lead(II) metavanadate (PbV₂O₆) (space group P3̄, no. 147) | DFT (r2SCAN) | total spin moment: 0.00 μB per formula unit
AlB2-type chromium diboride | OFR2 (remark: other calculations of this phase find no net moment) | total spin moment: 1.72 μB per formula unit
Mg₄TiN₄ (space group P1̄, no. 2) | DFT (r2SCAN) | total spin moment: 0.00 μB per formula unit
Cs₂KMoBr₃Cl₃ (space group Fmm2, no. 42) | DD-r2SCANH (remark: another spin order may be lower) | total spin moment: 3.0 μB per formula unit
SrCu16Be7SnSi7Te32 (space group P-42m) | r2SCANh | total spin moment: 0.00 μB per formula unit
Mg3Mn5O4(BO3)4 (space group P1) | r2SCAN+U | total spin moment: 5.00 μB per formula unit
CdI2-type vanadous chloride (space group P3̄m1, no. 164) | revPBE+D3 (remark: in its own antiferromagnetic order) | total spin moment: 0.00 μB per formula unit
CsNi₂O₃ (space group C2/m, no. 12) | DFT (r2SCAN) | total spin moment: 0.00 μB per formula unit
BIG (Bi₃Fe₅O₁₂) (space group Ia3̄d, no. 230) | r2SCAN+U | total spin moment: 5.0 μB per formula unit
ScMgSi (space group P6̄2m, no. 189) | DFT (r2SCAN) | total spin moment: 0.88 μB per formula unit
Mn₂Ga₃ (space group P4/m, no. 83) | hybrid DFT (HSE06) (remark: other calculations of this phase find no net moment) | total spin moment: 7.20 μB per formula unit
LaAlMnO₅ (space group P3₁, no. 144) | DFT (r2SCAN) (remark: another spin order may be lower) | total spin moment: 3.00 μB per formula unit
Ni₂ZrGa (space group P6₃/mmc, no. 194) | DFT (r2SCAN) | total spin moment: 0.00 μB per formula unit
RbCuH₂ (space group C2/c, no. 15) | DFT (r2SCAN) | total spin moment: 0.00 μB per formula unit
W₅B₁₈P (space group P3m1, no. 156) | DFT (r2SCAN) | total spin moment: 0.00 μB per formula unit
Eu₃AlBi₃ (space group Cmce, no. 64) | PBE+U (remark: another spin order may be lower) | total spin moment: 21.0 μB per formula unit
PbHgO₂ (space group R3̄m, no. 166) | DFT (r2SCAN) | total spin moment: 0.00 μB per formula unit
Hf₄RhHg (space group P4/mmm, no. 123) | DFT (r2SCAN) | total spin moment: 0.00 μB per formula unit
Ba₂AuO₃ (space group C2/m, no. 12) | r2SCAN+rVV10 | total spin moment: 0.00 μB per formula unit
BiInS2 (space group P21/m) | optB86b-vdW | total spin moment: 0.00 μB per formula unit
La₂Rh₂Ga (space group Immm, no. 71) | DFT (r2SCAN) | total spin moment: 0.00 μB per formula unit
HgBeTe2 (space group P-42c) | r2SCAN+rVV10 | total spin moment: 0.00 μB per formula unit
Nb₂Co₄Pt₃ (space group P3̄m1, no. 164) | DFT (LDA) (remark: another spin order may be lower) | total spin moment: 1.97 μB per formula unit
Na2CeHfTe4 (space group P2/m) | r2SCAN+rVV10 | total spin moment: 0.00 μB per formula unit